Computed values

MgMnNi₄Au₂N₂ [I4/mmm, tetragonal] by HSE03 (remark: not the ground state) → total magnetic moment per atom 0.6 μB per atom
Ba₂LuRuO₆ [P4/mmm, tetragonal], in the unit cell of Sr₂LuRuO₆ by DFT-r2SCAN → total magnetic moment per atom 0.3 μB per atom
Ni2ZrGe [P21/c] by DFT-r2SCAN → total magnetic moment per atom 0.0 μB per atom
rhombohedral TiF₃ by vdW-DF3-opt2 → total magnetic moment per atom 0.2 μB per atom